Calculated properties

r2SCAN predicts that Ca2MgNi4As3 (P-4m2) has an interband contribution to ε2 at 0.5 eV of 57, an interband contribution to ε2 at 0.75 eV of 28, an interband contribution to ε2 at 1 eV of 22, an interband contribution to ε2 at 1.25 eV of 16, an interband contribution to ε2 at 1.5 eV of 16 and an interband contribution to ε2 at 2 eV of 11.

r2SCAN gives Cr4HgCuS8 (F-43m, no. 216) an interband contribution to ε2 at 0.5 eV of 14, an interband contribution to ε2 at 0.75 eV of 2.8, an interband contribution to ε2 at 1 eV of 2.1, an interband contribution to ε2 at 1.25 eV of 2.9, an interband contribution to ε2 at 1.5 eV of 3.6 and an interband contribution to ε2 at 2 eV of 6.6.